Calculated properties

1. cubic ThPt₃ in Pm-3m: SevenNet-0 (machine-learned potential) unit cell volume 76.29 Å³, number of atoms in the cell 4
2. ZrWS3Se in P3m1: DFT-LDA unit-cell volume (Z = 1) 116.7 Å³
3. AgPdRhF6 in P42nm: r²SCAN cell volume (Z = 2) 254.5 Å³, volume per atom 14.14 Å³
4. rhombohedral AgNa₂LaI₆ in R3: GGA-PBEsol unit cell volume (hexagonal axes, Z = 3) 1126 Å³
5. rhombohedral ZnCdSe₂ in R3m: r²SCAN unit cell volume (hexagonal axes) 617.4 Å³, number of formula units Z 6, volume per atom 25.72 Å³
6. monoclinic ZnPbBr₄ in P2/m: HSE06+D3(BJ) unit cell volume (6 atoms) 174.2 Å³
7. monoclinic Bi₂Hg₃S₂Cl₈ in C2/m: AM05 unit cell volume 822.0 Å³, number of formula units Z 2
8. full-Heusler Co₂HfSi: r²SCAN unit cell volume (16 atoms) 207.4 Å³, volume per atom 12.96 Å³
9. cubic CsBF₄ in F-43m: r²SCAN cell volume (Z = 4) 449.0 Å³, volume per atom 18.71 Å³
10. orthorhombic Cd(OH)₂ in Cmc2₁: r²SCAN+D4 conventional cell volume 192.0 Å³, number of atoms in the cell 20
11. tetragonal Au₂In₃Sn in P-4m2: r²SCAN-L unit-cell volume 149.0 Å³, number of formula units Z 1
12. Ti2VPd in P4/mmm: r²SCAN cell volume (Z = 1) 61.48 Å³, volume per atom 15.37 Å³
13. monoclinic Ga₂AlPAs₂ in Cm: SOGGA11 conventional cell volume (Z = 2) 263.8 Å³, volume per atom 21.99 Å³
14. HfTi3C2N2 in P4mm: GGA-PBEsol volume of the unit cell 81.95 Å³, number of atoms in the cell 8
15. rhombohedral Cs₄MnAs₂Cl₁₂ in R-3m: GGA-PBEsol unit cell volume (hexagonal axes) 1627 Å³, number of formula units Z 3
16. monoclinic ZrGe₂ in P2₁/m: r²SCAN cell volume V (6 atoms) 109.5 Å³, volume per atom 18.25 Å³
17. orthorhombic CdZnTeBr₂ in Imm2: r²SCAN cell volume (10 atoms) 324.9 Å³
18. cubic KBaP in F-43m: AFQMC unit cell volume (Z = 4) 436.3 Å³
19. Ru2PtAl4 in I4/mmm: r²SCAN unit-cell volume 191.5 Å³, number of atoms in the cell 14
20. Ni6AlCu in C2/m: GGA-PBEsol (remark: doubtful: it relaxed to a cell whose proportions differ from the given one's by over 8%) conventional cell volume (Z = 2) 172.1 Å³
21. monoclinic Rb₄SiO₄ in C2/c: r²SCAN unit cell volume 721.8 Å³, number of atoms in the cell 36
22. orthorhombic Co₆Zn₃SiGe₂ in Cmmm: r²SCAN volume of the conventional unit cell (24 atoms) 270.0 Å³
23. tetragonal Ga₃Al in I4/mmm: r²SCAN unit cell volume 137.4 Å³, number of formula units Z 2, volume per atom 17.18 Å³
24. tetragonal Mg₃Co₂H₁₂ in P-4m2: r²SCAN unit cell volume 126.7 Å³, number of atoms in the cell 17
25. tetragonal Ti₂Fe₂Ir₂ZnSi in P4mm: r²SCAN unit cell volume (8 atoms) 101.7 Å³
26. hexagonal TaNbC₂ in P-6m2: GGA-PBE cell volume 158.7 Å³, number of formula units Z 3
27. orthorhombic Au₃Al in Pmmn: r²SCAN unit cell volume 134.2 Å³, number of formula units Z 2
28. monoclinic La₂AlCr₂N₅ in P2₁/c: r²SCAN volume of the conventional unit cell (80 atoms) 1084 Å³, volume per atom 13.55 Å³
29. tetragonal Pd₃Cu₂ in I4/mmm: HSE unit cell volume 138.1 Å³, number of formula units Z 2
30. monoclinic BaSrMgB₂O₆ in Cm: MACE-MPA-0 (machine-learned potential) unit-cell volume (22 atoms) 276.3 Å³, volume per atom 12.56 Å³
31. monoclinic HfSnO₄ in P2₁/c: SevenNet-l3i5 (machine-learned potential) unit cell volume 152.2 Å³, number of atoms in the cell 12, volume per atom 12.68 Å³
32. monoclinic Ca₂TiSnPN₃ in Pm: GGA-PBEsol cell volume 117.1 Å³, number of formula units Z 1, volume per atom 14.64 Å³